DFT results

Y8ON3 (C222) by SevenNet-0 (machine-learned potential) => cell volume (Z = 2) 495.9 Å³, volume per atom 20.66 Å³
Mo4AuC2As (P-6m2) by PET-OMat-S (machine-learned potential) => cell volume (8 atoms) 110.6 Å³
ScWO4 (I4_1/a) by DFT-r2SCAN => cell volume (Z = 4) 265.2 Å³
CaAuAs (P6_3mc) by r2SCAN-L => cell volume (Z = 2) 135.1 Å³
GeBi2Te4 (R3m) by rev-vdW-DF2 => cell volume (hexagonal axes) 684.0 Å³, number of formula units Z 3
YSc5AlN7 (R3m) by DFT-PBEsol => cell volume (hexagonal axes) 469.5 Å³, number of atoms in the cell 42, volume per atom 11.18 Å³
La2Pt3ZnAl4 (P-4m2) by DFT-r2SCAN => cell volume (Z = 1) 196.4 Å³
NaBiOTe (P4/nmm) by DFT-HSE06 => cell volume (8 atoms) 178.6 Å³, volume per atom 22.33 Å³
Ag3Cu9Sn4 (Pm) by RPBE => cell volume 265.5 Å³, number of atoms in the cell 16, volume per atom 16.59 Å³
rock salt HfN (Fm-3m) by DFT-r2SCAN => cell volume 92.64 Å³, number of formula units Z 4, volume per atom 11.58 Å³
In2Ga3AlP6 (Cm) by DFT-PBEsol => cell volume (24 atoms) 478.5 Å³
ZrRhP (Pnma) by DFT-PBEsol => cell volume (Z = 4) 179.4 Å³
ordered In0.6Ga0.4P0.8Sb0.2 (Cm) by DFT-PBEsol => cell volume (20 atoms) 497.8 Å³, volume per atom 24.89 Å³
V3In2Sn5 (P-1) by DFT-r2SCAN => cell volume 1751 Å³, number of formula units Z 8
PrSiAs3 (Pna2_1) by DFT-r2SCAN => cell volume (40 atoms) 949.2 Å³
ScMoN3 (Pmc21) by r2SCAN-L => cell volume (10 atoms) 119.5 Å³